Simulation summary

Hf2Mn12P7 (space group P-6) by r2SCAN => cell volume (Z = 1) 269.6 Å³
LaO12Tc4 (space group Im-3m) by r2SCAN => unit-cell volume (34 atoms) 438.9 Å³
FLuO (space group R-3m) by optB86b-vdW => cell volume V (hexagonal axes, 18 atoms) 250.0 Å³
PbHgS2 (space group P3m1) by SevenNet-0 (machine-learned potential) => cell volume V 374.0 Å³, number of atoms in the cell 12
AgZn2GaO4 (space group I-42m) by r2SCAN => unit cell volume 201.9 Å³, number of atoms in the cell 16
Fe3O4 (space group Imma) by HSE06 => cell volume (Z = 4) 297.9 Å³
HfS2 (space group Pca21) by PBE => conventional cell volume 237.5 Å³, number of formula units Z 4
N3Nb2Ta (space group R32) by AM05 => cell volume (hexagonal axes) 193.1 Å³, number of formula units Z 3
Cl6LiRb2V (space group R-3m) by r²SCAN+U => volume of the unit cell (hexagonal axes, Z = 6) 1509 Å³
CaLuPd2 (space group Fm-3m) by r2SCAN => unit cell volume (Z = 4) 327.4 Å³
NiSi4TiZr2 (space group Pm) by PBEsol => conventional cell volume (8 atoms) 124.7 Å³
SnWO4 (space group I41/a) by r2SCAN => volume of the unit cell 345.4 Å³, number of formula units Z 4
Cl8CrMn2Na (space group P2/m) by r²SCAN+U => unit cell volume 268.8 Å³, number of atoms in the cell 12
YPd2Au4 (space group I4/mmm) by r2SCAN => unit cell volume 257.7 Å³, number of atoms in the cell 14, volume per atom 18.41 Å³
CdSe2Sn (space group P-6m2) by PBEsol => unit cell volume 117.7 Å³, number of formula units Z 1
TiVS2Te2 (space group P3m1) by PBE+D3(BJ) => unit cell volume 125.9 Å³, number of atoms in the cell 6, volume per atom 20.98 Å³